At the r2SCAN meta-GGA level, a (100) slab of tetragonal Ga2CN [P-4m2, tetragonal] shows a WF of 4.7 eV.
According to r2SCAN meta-GGA, trigonal Cu2ScAlO4 [P-3m1, trigonal] (T/K = 300) has a median free path of the heat carriers of 48 nm, a median phonon group velocity (heat-carrying modes) of 4.1 km s⁻¹ and a thermal-conductivity-weighted median phonon lifetime of 11 ps.
At the r2SCAN meta-GGA level, tetragonal RhPd4Al5 [P4/mmm, tetragonal] shows an electronic DOS at the Fermi energy of 0.34 per eV per atom.
At the r2SCAN meta-GGA level, In2WO6 [P212121] shows a heat of formation of -2.0 eV atom⁻¹.
At the r2SCAN meta-GGA level, orthorhombic Sr10Al4Si6O [Immm, orthorhombic] shows an Al 3p electron count per atom (filled states) of 2.5, a normalized first moment of the occupied Al 3p projected density of states about EF of -2.52 eV, a Si 3p electron count per atom (filled states) of 3.9, a normalized first moment of the occupied Si 3p projected density of states about EF of -1.29 eV, an O 2p electron count per atom (filled states) of 5.4 and a normalized first moment of the occupied O 2p projected density of states about EF of -3.64 eV.
At the r2SCAN meta-GGA level, monoclinic BaC2N2S2 [C2/c, monoclinic] shows a heat of formation of -0.6 eV atom⁻¹.
According to r2SCAN meta-GGA, monoclinic KNaAgF6 [C2, monoclinic] has a m*h (∥ [10−1]) of 20 m0.
According to r2SCAN meta-GGA, triclinic Zr8Nb7InC16 [P-1, triclinic] has a net magnetization of 0.0 μB/atom.